## Hf2PdPt (Amm2, orthorhombic)
r2SCAN results
interband ε2 (3 eV): 10
interband ε2 (5 eV): 12

## Aurivillius-phase Bi2O9SrTa2 (Cmc21, orthorhombic), inner-shell 3d5/2 electrons of Sr atoms
HSE06 results
binding energy from the valence band top: 129.36 eV

## CaCu3Fe2O12Sb2 (Pn-3, cubic)
r²SCAN+U results
bulk modulus: 203 GPa

## Cr2MnO8Sb (Cmmm, orthorhombic)
r²SCAN+U results
electrons per atom (filled shells, Sb 5p): 1.0
band centre from the Fermi level (filled shells, Sb 5p): -5.90 eV
electrons per atom (filled shells, O 2p): 5.0
band centre from the Fermi level (filled shells, O 2p): -3.79 eV

## In2S2Se2Zn (P1, triclinic), T = 300 K
r²SCAN+rVV10 results
lattice thermal conductivity (a): 5.1 W/(m K)
lattice thermal conductivity (b): 5.9 W/(m K)
lattice thermal conductivity (c): 6.7 W/(m K)

## In2O3(100) on a Gd2Ti2O7(100) substrate
r²SCAN+rVV10 results
shortest distance across: 1.88 Å

## InO6Y3 (R-3, rhombohedral), In vacancy, site 3b, x/a = 0, y/b = 0, z/c = 0.5
r²SCAN with HSE06 band edges results
transition level above valence band (-2/-3): 1.95 eV
transition level below conduction band (-2/-3): 3.25 eV

## Al3AuSm (I4mm, tetragonal)
r2SCAN results
volume: 20 Å³/atom

## InGaAs2(100) [zincblende (110)]/ZnSe(110) heterojunction
r²SCAN+rVV10 with dielectric-dependent hybrid r²SCAN band edges results
remark: not checked against measurements
valence offset (film less substrate): 1.28 eV
conduction offset (film less substrate): -0.88 eV

## AgIr5Sc6 (Immm, orthorhombic)
r2SCAN results
mean Bader charge (Sc): 1.62 e
mean Bader charge (Ir): -1.78 e
mean Bader charge (Ag): -0.85 e

## Fr4Br3Cl (Pm-3m)
r²SCAN+rVV10 results
electrons per atom (filled shells, Br 4p): 5.8
band centre from the valence band top (filled shells, Br 4p): -0.33 eV
electrons per atom (filled shells, Cl 3p): 5.8
band centre from the valence band top (filled shells, Cl 3p): -0.43 eV

## SeZn, Zn vacancy next to Al incorporated on the Zn sublattice
r2SCAN results
lowest energy found relative to the nearest pair (charge -1, 5.67 Å apart): 0.23 eV

## Ge3Te4 (R-3m)
r²SCAN+D4, for its lowest face results
surface energy: 0.15 J/m²
work function: 4.89 eV

## Mg4ZrTa3N8 (R-3m)
r2SCAN results
reflectance (450 nm): 21 %
reflectance (550 nm): 9 %
reflectance (633 nm): 36 %
reflectance (650 nm): 46 %

## Fe2Zr13 (P-1, triclinic)
r2SCAN results
net moment: 0.0 μB/atom

## BaAgSn2Se6 (C2/c)
r²SCAN+rVV10 results
states at the Fermi level per eV per atom of its element (Ag 4d): 0.46
states at the Fermi level per eV per atom of its element (Ba 5d): 0.050
states at the Fermi level per eV per atom of its element (Sn 5s): 0.010
states at the Fermi level per eV per atom of its element (Sn 5p): 0.028
states at the Fermi level per eV per atom of its element (Se 4p): 0.38